Ti8NbBi2 (space group C2/m, no. 12) / DFT (r2SCAN) / unit cell volume (22 atoms) 411.6 Å³
La2Ni2Al (space group Immm, no. 71) / HISS / volume of the conventional unit cell (10 atoms) 209.9 Å³